orthorhombic Ta4CoC2 (space group Cmcm, #63)
functional: DFT (r2SCAN)
net magnetization: 0.00 μB/atom

monoclinic AgCoF5 (space group C2/m, #12)
functional: r²SCAN+U
net magnetization: 0.00 μB/atom

trigonal Ag2PbTe2 (space group P-3m1, #164)
functional: DFT (r2SCAN)
net magnetization: 0.00 μB/atom

trigonal K3EuSb2O6 (space group P-3m1, #164)
functional: DFT (r2SCAN)
net magnetization: 0.50 μB/atom

cubic MgCo (space group Fd-3m, #227)
functional: DFT (r2SCAN)
net magnetization: 0.80 μB/atom

triclinic Ac5W2O12 (space group P1, #1)
functional: r²SCAN+U
net magnetization: 0.00 μB/atom

tetragonal BaSrCa2Ni (space group P4/mmm, #123)
functional: DFT (r2SCAN)
net magnetization: 0.10 μB/atom

orthorhombic RuInAs2 (space group Pmn2_1, #31)
functional: r²SCAN+rVV10
net magnetization: 0.00 μB/atom

monoclinic TiSi2O6 (space group C2, #5)
functional: DFT (r2SCAN)
net magnetization: 0.00 μB/atom

C14H6Ag2N2O10U (space group P-1)
functional: r²SCAN+rVV10
net magnetization: 0.00 μB/atom

hexagonal WFeP (space group P-62m, #189)
functional: DFT (r2SCAN)
net magnetization: 0.00 μB/atom

cubic UO3 (space group Pm-3m, #221)
functional: r²SCAN+U
net magnetization: 0.00 μB/atom

hexagonal ScTi3In3 (space group P6_3/m, #176)
functional: DFT (r2SCAN)
net magnetization: 0.07 μB/atom

RuPt6Ni (space group P4/mmm), on the lattice of RuIr6Ni
functional: SOGGA
remark: doubtful
net magnetization: 0.08 μB/atom

monoclinic CsCrSb2S7 (space group C2, #5), up-up-down spin configuration
functional: PBEsol+U
net magnetization: 0.09 μB/atom

Hf3MnPd12 (space group P4/mmm), +4.5% shear strain between [001] and [110]
functional: DFT (LDA)
net magnetization: 0.27 μB/atom

RuTa2O6 (space group P42/mnm)
functional: DFT (r2SCAN)
net magnetization: 0.00 μB/atom

cubic Cs2LiCeAt6 (space group Fm-3m, #225)
functional: r²SCAN+rVV10
net magnetization: 0.10 μB/atom

KLaPaS4 (space group Imma)
functional: r²SCAN+rVV10
net magnetization: 0.14 μB/atom

tetragonal Sr8Sb4OF2 (space group I4/mmm, #139)
functional: r²SCAN+rVV10
net magnetization: 0.00 μB/atom

CaMgNiF6 (space group P-31c)
functional: r²SCAN+U
net magnetization: 0.22 μB/atom

tetragonal Co8Cu (space group I4/mmm, #139), (001) surface, thickness t = 5.2 Å
functional: DFT-PBEsol
net magnetization: 1.58 μB/atom

monoclinic Lu4MnS7 (space group Cm, #8)
functional: DFT (r2SCAN)
net magnetization: 0.00 μB/atom

Ti2Ir5Mn (space group Amm2)
functional: vdW-DF-cx
net magnetization: 0.37 μB/atom